full-Heusler Li₂CaSn by DFT-r2SCAN → volume of the unit cell 331.2 Å³, number of atoms in the cell 16, volume per atom 20.70 Å³
Ca₃VCAs₂ (space group P-6m2) by DFT-PBEsol → volume of the conventional unit cell 150.8 Å³, number of atoms in the cell 7